First-principles data

According to r²SCAN, Mg2NBr (space group No. 33) has a unit cell volume (Z = 4) of 307.7 Å³.

According to r²SCAN, Y4Te3 (space group No. 166) has a unit cell volume (hexagonal axes) of 645.3 Å³, a number of formula units Z of 3 and a volume per atom of 30.73 Å³.

According to HSE06, ZnCrSi4O10 (space group No. 130) has a unit cell volume (Z = 4) of 776.0 Å³ and a volume per atom of 12.13 Å³.

At the HSE06 level, MnGaB (space group No. 12) shows a unit cell volume of 122.6 Å³ and a number of formula units Z of 4.

According to r²SCAN, TaNbP2O10 (space group No. 6) has a unit cell volume (14 atoms) of 179.9 Å³.

At the MACE-MPA-0 (machine-learned potential) level, Ga5P4As (space group No. 8) shows a unit cell volume of 428.2 Å³ and a number of formula units Z of 2.

According to vdW-DF-cx, IF5 (space group No. 107) has a unit cell volume of 226.0 Å³ and a number of atoms in the cell of 12.

According to PBEsol, Ag3Zn3Sn2 (space group No. 6) has a unit cell volume of 146.9 Å³ and a number of atoms in the cell of 8.

According to r2SCAN+rVV10, Ba3GaO (space group No. 221) has a unit cell volume (Z = 1) of 157.4 Å³ and a volume per atom of 31.49 Å³.

According to r²SCAN, SiO2 (space group P6222) has a unit cell volume (Z = 3) of 123.0 Å³.

According to SevenNet-0+D3(BJ) (machine-learned potential), Cs3CoH6 (space group Fm-3m) has a unit cell volume (40 atoms) of 728.1 Å³.

According to r2SCAN+D3(BJ), SiGe3S4Se4 (space group No. 1) has a unit cell volume of 311.2 Å³ and a number of atoms in the cell of 12.

At the MACE-MPA-0 (machine-learned potential) level, VAu4 (space group No. 87) (remark: not the ground state) shows a unit cell volume of 172.5 Å³ and a number of atoms in the cell of 10.

According to HSE06, LaY2NC2 (space group No. 164) has a unit cell volume (Z = 1) of 102.1 Å³.

At the r²SCAN level, PtIn6Ge2O9 (space group Fm-3m) shows a unit cell volume (72 atoms) of 1030 Å³ and a volume per atom of 14.31 Å³.

According to r²SCAN, V11Mo (space group No. 71) has a unit cell volume (24 atoms) of 325.2 Å³.

According to r2SCAN+U+rVV10, SnO2 (space group No. 87) has a unit cell volume of 358.8 Å³, a number of formula units Z of 8 and a volume per atom of 14.95 Å³.

According to r2SCAN+rVV10, Bi4MgS7 (space group No. 8) has a unit cell volume (24 atoms) of 589.4 Å³.

At the PBE level, Yb2PdPb (space group No. 225) shows a unit cell volume of 404.8 Å³ and a number of formula units Z of 4.

According to PBE, VRu2Si2 (space group C2/m) has a unit cell volume of 271.6 Å³ and a number of formula units Z of 4.

At the r2SCAN+rVV10 level, NaPrTe2 (space group No. 227) shows a unit cell volume of 2131 Å³ and a number of atoms in the cell of 64.

According to PET-OMat-S (machine-learned potential), InAl2GaP2Sb2 (space group No. 1) has a unit cell volume of 210.8 Å³ and a number of formula units Z of 1.

At the r²SCAN level, MgCoAl4O8 (space group No. 216) shows a unit cell volume (56 atoms) of 529.3 Å³ and a volume per atom of 9.451 Å³.

According to r²SCAN, La3Ni13B2 (space group No. 191) has a unit cell volume of 238.7 Å³, a number of atoms in the cell of 18 and a volume per atom of 13.26 Å³.